Calculated properties

FePt$_9$Y$_2$ (space group P4/mmm, No. 123) by DFT (r2SCAN) → E_above_hull 17 meV atom⁻¹, cohesive energy per atom 6.12 eV per atom, N(E$_F$) 0.61 per eV per atom, bare electronic specific heat coefficient γ 17.4 mJ/(mol K²), density ρ 16.81 g/cm^3, formation enthalpy with spin-orbit coupling -0.750 eV per atom
Ba$_5$FGe$_3$ (space group I4/mcm, No. 140) by DFT (r2SCAN) → E_above_hull 11 meV atom⁻¹, cohesive energy per atom 3.77 eV per atom, N(E$_F$) 0.64 per eV per atom, bare electronic specific heat coefficient γ 13.68 mJ/(mol K²), density ρ 5.09 g/cm^3